## CrNiF6 (R-3), temperature: 300 K
r2SCAN+U results
lattice thermal conductivity (a): 6.9 W/(m K)
lattice thermal conductivity (b): 6.9 W/(m K)
lattice thermal conductivity (c): 9.4 W/(m K)

## Tm2CaS4 (Pnma)
r2SCAN meta-GGA results
bulk over shear modulus: 1.91
longitudinal sound speed: 4.79 km/s
transverse sound speed: 2.66 km/s
mean sound speed: 2.96 km/s
Debye temperature: 311 K
minimum lattice thermal conductivity: 0.70 W/(m K)

## PtZrS4 (P2/m), ε_[001] = -1%, uniaxial
r2SCAN+D3(BJ) results
lattice constant a: 5.794 Å
lattice constant b: 3.621 Å
lattice constant c: 5.868 Å
density: 5.597 g/cm³
mean distance to the nearest neighbour: 2.446 Å
shortest distance from Pt to its first shell of neighbours: 2.419 Å

## NaFe2HP2O8 (P-1), temperature: 300 K
r2SCAN+U results
lattice thermal conductivity within one 100 nm grain (a): 1.2 W/(m K)
lattice thermal conductivity within one 100 nm grain (b): 1.0 W/(m K)
lattice thermal conductivity within one 100 nm grain (c): 0.91 W/(m K)